Simulation summary

Compound  Symmetry  Method  Result
Sc30NaSe45  C2/m  r2SCAN  unit cell volume (Z = 2) 3805 Å³
Tb4TeS3  P6_3/mmc  r²SCAN+rVV10  unit-cell volume (16 atoms) 365.1 Å³
Ga4SbP3  P-43m  PET-MAD-S 1.6 (machine-learned potential)  unit cell volume 177.9 Å³; number of formula units Z 1
Nb2LiSe4  Pmma  r²SCAN+D4  cell volume (14 atoms) 283.1 Å³
Se (selenium)  Cmcm  PET-OMat-S+D3(BJ) (machine-learned potential)  cell volume V 220.4 Å³; number of atoms in the cell 8
YScCS  P63mc  r2SCAN  unit cell volume 138.1 Å³; number of formula units Z 2
SnAu6Cu2  C2/m  r2SCAN  cell volume V 305.6 Å³; number of atoms in the cell 18; volume per atom 16.98 Å³
Ca2MgCrO6  I4/m  r2SCAN  cell volume V (Z = 2) 214.3 Å³; volume per atom 10.72 Å³
double perovskite RuLa2LiO6  -  r2SCAN  cell volume V 245.4 Å³; number of atoms in the cell 20; volume per atom 12.27 Å³
AuCoVY  Amm2  PBE  conventional cell volume (8 atoms) 153.9 Å³
CrTiC2  R3m  HSE06  volume of the unit cell (hexagonal axes, 12 atoms) 107.7 Å³
Sn3SiO5  Cc  r2SCAN  unit cell volume 609.8 Å³; number of formula units Z 4